{"compound": "trigonal Ca1 Np1 O6 Sc1", "space_group": "P-31c", "method": "r2SCAN", "unit cell volume [Å³]": 253.3, "number of atoms in the cell": 18, "volume per atom [Å³]": 14.07}
{"compound": "tetragonal Na1 Nd1 O2", "space_group": "I41/amd", "method": "PBEsol+U", "remark": "not the ground state; doubtful: the cell isn't fully relaxed", "volume of the unit cell [Å³]": 237.2, "number of atoms in the cell": 16}
{"compound": "WMo3C4", "space_group": "Pmn21", "method": "r2SCAN", "cell volume (16 atoms) [Å³]": 165.8}
{"compound": "RbVTeO6", "space_group": "C2", "method": "r2SCAN", "volume of the unit cell (72 atoms) [Å³]": 1005, "volume per atom [Å³]": 13.96}